Computed values

According to r²SCAN, AgKAsCl$_{6}$ in C2 has a volume of the unit cell of 526.9 Å³ and a number of atoms in the cell of 18.
According to HSE, Sc$_{4}$CNS$_{2}$ in P2/m has a cell volume V (Z = 1) of 116.9 Å³ and a volume per atom of 14.61 Å³.
According to r2SCAN+rVV10, SnCu$_{2}$CsCl$_{8}$ in P$\bar{1}$ has a cell volume V (Z = 1) of 306.7 Å³.
At the r²SCAN level, Nb$_{8}$BaO$_{14}$ in Pbam shows a conventional cell volume of 574.5 Å³, a number of atoms in the cell of 46 and a volume per atom of 12.49 Å³.
At the r2SCAN+rVV10 level, BeO (beryllia) in Pm$\bar{3}$n shows a unit-cell volume (Z = 6) of 100.1 Å³.
At the r²SCAN level, AlGa$_{3}$P$_{2}$Sb$_{2}$ in P3m1 shows a cell volume V of 195.4 Å³, a number of atoms in the cell of 8 and a volume per atom of 24.43 Å³.
At the GGA-PBEsol level, Ga4Al3InAs6Sb2 in Cm shows a volume of the unit cell (32 atoms) of 797.1 Å³ and a volume per atom of 24.91 Å³.
At the r²SCAN level, tetragonal lead titanium oxide in P4mm shows a conventional cell volume (5 atoms) of 66.15 Å³.